crystal, theory, work of separation [J m-2], shortest film–substrate distance [Å], dipole-induced potential shift at the interface [eV]
BaZrO3(100) on top of InBr(010), r²SCAN+rVV10, 0.564, 2.45, -0.483
Gd3GaO6(110) on top of Bi2Se3O10(100), r²SCAN+rVV10, 0.67, 1.79, -1.12